crystal, symmetry, theory, result
BaAg2SnSe2S2, "C2, #5", r2SCAN+rVV10, n-type DOS effective mass 0.30 m₀; effective DOS N_c (T = 300 K) 4e+18 cm⁻³; ΔE to next CB 1.48 eV; effective mass of a hole (m*_h) 0.44 m₀; hole DOS mass m_dh 0.45 m₀; VB effective density of states at room temperature 7.7e+18 cm⁻³
C14H16N8O4Pt, "P-1, #2", r2SCAN+rVV10, n-type DOS effective mass 8.5 m₀; effective DOS N_c (T = 300 K) 6.3e+20 cm⁻³; ΔE to next CB 0.49 eV; hole DOS mass m_dh 20 m₀; VB effective density of states at room temperature 2.2e+21 cm⁻³; energy offset between the first and second valence bands 0.37 eV
Cu2MgV2O8, "C2/m, #12", DFT-r2SCAN, n-type DOS effective mass 12 m₀; effective DOS N_c (T = 300 K) 1.1e+21 cm⁻³; splitting between the lowest CB and the next like-spin CB 0.01 eV; effective mass of a hole (m*_h) 4.3 m₀; hole DOS mass m_dh 3.6 m₀; VB effective density of states at room temperature 1.7e+20 cm⁻³
Na5NpO4, C2/m, DFT-r2SCAN, n-type DOS effective mass 2.3 m₀; effective DOS N_c (T = 300 K) 8.7e+19 cm⁻³; splitting between the lowest CB and the next like-spin CB 0.83 eV; effective mass of a hole (m*_h) 13 m₀; hole DOS mass m_dh 9.9 m₀; VB effective density of states at room temperature 7.8e+20 cm⁻³
C14H14O4, "P-1, #2", r2SCAN+rVV10, n-type DOS effective mass 7.9 m₀; effective DOS N_c (T = 300 K) 5.5e+20 cm⁻³; ΔE to next CB 0.06 eV; effective mass of a hole (m*_h) 5.8 m₀; hole DOS mass m_dh 5.9 m₀; VB effective density of states at room temperature 3.6e+20 cm⁻³
Cs2PtI2Br4, "I4/mmm, #139", r2SCAN+rVV10, n-type DOS effective mass 0.48 m₀; effective DOS N_c (T = 300 K) 8.2e+18 cm⁻³; ΔE to next CB 0.90 eV; effective mass of a hole (m*_h) 1.2 m₀; hole DOS mass m_dh 3.4 m₀; VB effective density of states at room temperature 1.5e+20 cm⁻³
LaUCl6, "P-6, #174", r2SCAN+U, n-type DOS effective mass 22 m₀; effective DOS N_c (T = 300 K) 2.6e+21 cm⁻³; splitting between the lowest CB and the next like-spin CB 0.00 eV; hole DOS mass m_dh 18 m₀; VB effective density of states at room temperature 2e+21 cm⁻³; E(VB) − E(VB−1) in the spin channel of the valence-band maximum 0.06 eV
Na3Fe2Se4, "Pnma, #62", DFT-r2SCAN, n-type DOS effective mass 9.1 m₀; effective DOS N_c (T = 300 K) 6.9e+20 cm⁻³; splitting between the lowest CB and the next like-spin CB 0.00 eV; effective mass of a hole (m*_h) 5.4 m₀; hole DOS mass m_dh 8.0 m₀; VB effective density of states at room temperature 5.7e+20 cm⁻³
LiUO3, "R3c, #161", r2SCAN+U, n-type DOS effective mass 4.3 m₀; effective DOS N_c (T = 300 K) 2.2e+20 cm⁻³; splitting between the lowest CB and the next like-spin CB 0.02 eV; hole DOS mass m_dh 43 m₀; VB effective density of states at room temperature 7e+21 cm⁻³; E(VB) − E(VB−1) in the spin channel of the valence-band maximum 1.11 eV
FrScF4, Cmcm, DFT-r2SCAN, n-type DOS effective mass 3.8 m₀; effective DOS N_c (T = 300 K) 1.9e+20 cm⁻³; ΔE to next CB 0.51 eV; effective mass of a hole (m*_h) 5.7 m₀; hole DOS mass m_dh 8.2 m₀; VB effective density of states at room temperature 5.9e+20 cm⁻³
BaPbSi2O6, "Cmcm, #63", DFT-r2SCAN, n-type DOS effective mass 1.5 m₀; effective DOS N_c (T = 300 K) 4.6e+19 cm⁻³; ΔE to next CB 0.29 eV; effective mass of a hole (m*_h) 3.6 m₀; hole DOS mass m_dh 8.1 m₀; VB effective density of states at room temperature 5.8e+20 cm⁻³
Tb3Cu3Sb4, "I-43d, #220", DFT-r2SCAN, n-type DOS effective mass 0.40 m₀; effective DOS N_c (T = 300 K) 6.4e+18 cm⁻³; ΔE to next CB 0.00 eV; effective mass of a hole (m*_h) 0.89 m₀; hole DOS mass m_dh 4.0 m₀; VB effective density of states at room temperature 2e+20 cm⁻³
Dy3CuSnSe7, P63, DFT-r2SCAN, n-type DOS effective mass 0.92 m₀; effective DOS N_c (T = 300 K) 2.2e+19 cm⁻³; ΔE to next CB 0.45 eV; effective mass of a hole (m*_h) 0.98 m₀; hole DOS mass m_dh 1.6 m₀; VB effective density of states at room temperature 5.1e+19 cm⁻³
Cs2VTeSe2, C2/m, r2SCAN+rVV10, n-type DOS effective mass 3.0 m₀; effective DOS N_c (T = 300 K) 1.3e+20 cm⁻³; splitting between the lowest CB and the next like-spin CB 0.04 eV; effective mass of a hole (m*_h) 7.5 m₀; hole DOS mass m_dh 7.8 m₀; VB effective density of states at room temperature 5.5e+20 cm⁻³
CeOsP2, "R-3m, #166", DFT-r2SCAN, n-type DOS effective mass 1.7 m₀; effective DOS N_c (T = 300 K) 5.3e+19 cm⁻³; ΔE to next CB 0.16 eV; effective mass of a hole (m*_h) 0.80 m₀; hole DOS mass m_dh 2.8 m₀; VB effective density of states at room temperature 1.2e+20 cm⁻³
La2MgSnO6, "R-3, #148", DFT-r2SCAN, n-type DOS effective mass 1.6 m₀; effective DOS N_c (T = 300 K) 5.2e+19 cm⁻³; ΔE to next CB 0.00 eV; effective mass of a hole (m*_h) 2.1 m₀; hole DOS mass m_dh 8.1 m₀; VB effective density of states at room temperature 5.8e+20 cm⁻³
UGeO4, I41/amd, r2SCAN+U, n-type DOS effective mass 12 m₀; effective DOS N_c (T = 300 K) 9.9e+20 cm⁻³; splitting between the lowest CB and the next like-spin CB 0.09 eV; effective mass of a hole (m*_h) 15 m₀; hole DOS mass m_dh 14 m₀; VB effective density of states at room temperature 1.4e+21 cm⁻³
Ca3RhO6, "R-3, #148", DFT-r2SCAN, n-type DOS effective mass 6.1 m₀; effective DOS N_c (T = 300 K) 3.8e+20 cm⁻³; splitting between the lowest CB and the next like-spin CB 0.02 eV; energy offset to the CBM of the other spin channel 0.10 eV; effective mass of a hole (m*_h) 6.8 m₀; hole DOS mass m_dh 12 m₀
(NH4)2VOF4·H2O, "P2_1/c, #14", r2SCAN+U+rVV10, n-type DOS effective mass 16 m₀; effective DOS N_c (T = 300 K) 1.7e+21 cm⁻³; splitting between the lowest CB and the next like-spin CB 0.00 eV; energy offset to the CBM of the other spin channel 0.76 eV; hole DOS mass m_dh 25 m₀; VB effective density of states at room temperature 3.1e+21 cm⁻³
NaCaTiTaO6, "Pc, #7", DFT-r2SCAN, n-type DOS effective mass 1.7 m₀; effective DOS N_c (T = 300 K) 5.5e+19 cm⁻³; ΔE to next CB 0.00 eV; effective mass of a hole (m*_h) 5.2 m₀; hole DOS mass m_dh 13 m₀; VB effective density of states at room temperature 1.2e+21 cm⁻³
Cs3Mn2Br7, "I4/mmm, #139", r2SCAN+U+rVV10, n-type DOS effective mass 0.45 m₀; effective DOS N_c (T = 300 K) 7.6e+18 cm⁻³; splitting between the lowest CB and the next like-spin CB 0.14 eV; effective mass of a hole (m*_h) 4.0 m₀; hole DOS mass m_dh 6.3 m₀; VB effective density of states at room temperature 4e+20 cm⁻³
K3BiPu2Te6, "C2/m, #12", r2SCAN+rVV10, n-type DOS effective mass 9.8 m₀; effective DOS N_c (T = 300 K) 7.7e+20 cm⁻³; splitting between the lowest CB and the next like-spin CB 0.02 eV; effective mass of a hole (m*_h) 4.1 m₀; hole DOS mass m_dh 4.4 m₀; VB effective density of states at room temperature 2.3e+20 cm⁻³
BiIn2Se4, "P4/nnc, #126", r2SCAN+rVV10, n-type DOS effective mass 0.98 m₀; effective DOS N_c (T = 300 K) 2.4e+19 cm⁻³; ΔE to next CB 0.12 eV; effective mass of a hole (m*_h) 1.6 m₀; hole DOS mass m_dh 3.3 m₀; VB effective density of states at room temperature 1.5e+20 cm⁻³
C14H6Ag2N2O10U, "P-1, #2", r2SCAN+rVV10, n-type DOS effective mass 36 m₀; effective DOS N_c (T = 300 K) 5.5e+21 cm⁻³; ΔE to next CB 0.00 eV; effective mass of a hole (m*_h) 22 m₀; hole DOS mass m_dh 17 m₀; VB effective density of states at room temperature 1.8e+21 cm⁻³
Ba2Ce3Se8, "C2/m, #12", r2SCAN+rVV10, n-type DOS effective mass 33 m₀; effective DOS N_c (T = 300 K) 4.7e+21 cm⁻³; ΔE to next CB 0.00 eV; effective mass of a hole (m*_h) 2.4 m₀; hole DOS mass m_dh 3.9 m₀; VB effective density of states at room temperature 1.9e+20 cm⁻³
Na2BaPbBr6, "R3, #146", r2SCAN+rVV10, n-type DOS effective mass 1.2 m₀; effective DOS N_c (T = 300 K) 3.4e+19 cm⁻³; ΔE to next CB 0.44 eV; effective mass of a hole (m*_h) 3.2 m₀; hole DOS mass m_dh 7.0 m₀; VB effective density of states at room temperature 4.7e+20 cm⁻³
Rb3KTc2O8, P-3m1, DFT-r2SCAN, n-type DOS effective mass 2.4 m₀; effective DOS N_c (T = 300 K) 9.4e+19 cm⁻³; splitting between the lowest CB and the next like-spin CB 0.01 eV; energy offset to the CBM of the other spin channel 0.41 eV; effective mass of a hole (m*_h) 6.5 m₀; hole DOS mass m_dh 4.9 m₀
KGdZnSe3, "Cmcm, #63", r2SCAN+rVV10, n-type DOS effective mass 3.9 m₀; effective DOS N_c (T = 300 K) 1.9e+20 cm⁻³; splitting between the lowest CB and the next like-spin CB 0.00 eV; effective mass of a hole (m*_h) 0.74 m₀; hole DOS mass m_dh 1.3 m₀; VB effective density of states at room temperature 3.9e+19 cm⁻³
Na2NbO2(AsO4), "C2/c, #15", DFT-r2SCAN, n-type DOS effective mass 6.1 m₀; effective DOS N_c (T = 300 K) 3.8e+20 cm⁻³; ΔE to next CB 0.00 eV; effective mass of a hole (m*_h) 10 m₀; hole DOS mass m_dh 12 m₀; VB effective density of states at room temperature 1.1e+21 cm⁻³
NaPdAlF6, "P-31c, #163", DFT-r2SCAN, n-type DOS effective mass 22 m₀; effective DOS N_c (T = 300 K) 2.7e+21 cm⁻³; splitting between the lowest CB and the next like-spin CB 0.00 eV; energy offset to the CBM of the other spin channel 2.75 eV; effective mass of a hole (m*_h) 19 m₀; hole DOS mass m_dh 17 m₀
terbium bromide, "P6_3/mmc, #194", r2SCAN+rVV10, n-type DOS effective mass 0.89 m₀; effective DOS N_c (T = 300 K) 2.1e+19 cm⁻³; ΔE to next CB 0.34 eV; effective mass of a hole (m*_h) 1.3 m₀; hole DOS mass m_dh 2.0 m₀; VB effective density of states at room temperature 7.2e+19 cm⁻³
Al2GeCl8, "C2/m, #12", r2SCAN+rVV10, n-type DOS effective mass 1.5 m₀; effective DOS N_c (T = 300 K) 4.6e+19 cm⁻³; ΔE to next CB 0.29 eV; effective mass of a hole (m*_h) 4.6 m₀; hole DOS mass m_dh 8.4 m₀; VB effective density of states at room temperature 6.1e+20 cm⁻³